Calculated properties

Compound & Space group & Case & Method & Remark & Result & experimental value \\
\hline
VCoRuSi & F-43m & - & r2SCAN & - & reflectance (450 nm) 62 %; reflectance (550 nm) 55 %; reflectance (633 nm) 48 %; reflectance (650 nm) 47 % & - \\
Bi4GeTe7 & #164 & - & G0W0 from r²SCAN & - & theoretical band gap by G0W0 1.00 eV & band gap = 0.21 eV (electrical resistivity) \\
NdCu3Fe4O12 & #204 & double counting: fixed, kelvin: 600 & PBEsol+DMFT at 600 K with a fixed double counting & 4f levels left out & magnetic ions' share of the states at the poorer edge of the gap by DMFT, taken as 0 if there is no gap or a wide band sets it 0.00 % & - \\
CaAuSb (10-12) surface & #186 & terminated by half a layer of Au over Sb and 2 Ca & r2SCAN & - & work function 3.8 eV & - \\
Sc2PtGe & P21/m & - & r2SCAN & - & mean Bader charge (Sc) 1.63 e; mean Bader charge (Pt) -2.00 e; mean Bader charge (Ge) -1.26 e & - \\
La3Pd3Ge & #44 & - & r2SCAN & - & bulk modulus 72 GPa & - \\
K2ZnSi2O6 & #20 & - & r2SCAN & - & electron mass (along c) 0.46 m_e; electron mass (along b) 0.47 m_e; electron mass (along a) 0.48 m_e & - \\
LaScSe3 & Pnma & - & r²SCAN+rVV10 & - & electron mass (along b) 0.42 m_e; electron mass (along a) 0.56 m_e; electron mass (along c) 0.72 m_e & - \\